Within HSE06+D3, rocksalt PbPo is found to have a net moment of 0.00 μB/atom.
orthorhombic LaMnSb3 [Pbcm, orthorhombic] was studied in r²SCAN+rVV10, where its net moment equals 0.65 μB/atom.
monoclinic V3WCr [C2/m, monoclinic] was studied in DFT (r2SCAN), where its net moment equals 0.00 μB/atom.
spinel Sn3N4 [Fd-3m, cubic] was studied in r²SCAN+rVV10, where its net moment equals 0.00 μB/atom.